Calculated properties

[r2SCAN meta-GGA] Cr2Se3 (P-31c): volume of the unit cell = 409.6 Å³, number of formula units Z = 4
[r2SCAN+U+rVV10] Cs₂KCrCl₆ (#225): volume of the unit cell = 1180 Å³, number of formula units Z = 4
[RPBE] RuMnO₄ (#65) (remark: doubtful): volume of the unit cell (12 atoms) = 124.3 Å³, volume per atom = 10.35 Å³
[r2SCAN meta-GGA] ZnBe₂N₂ (#160): volume of the unit cell (hexagonal axes) = 122.5 Å³, number of atoms in the cell = 15
[optB88-vdW] ScAuIn5 (P4/mmm): volume of the unit cell (Z = 1) = 171.3 Å³
[CHGNet 0.3.0 (machine-learned potential)] NbMoO5 (Amm2): volume of the unit cell (Z = 2) = 198.4 Å³
[r2SCAN meta-GGA] Ba₃HfSe₅ (#127): volume of the unit cell = 589.0 Å³, number of atoms in the cell = 18, volume per atom = 32.72 Å³
[DFT (PBE)] RbFeS2 (C2/c): volume of the unit cell = 436.5 Å³, number of formula units Z = 4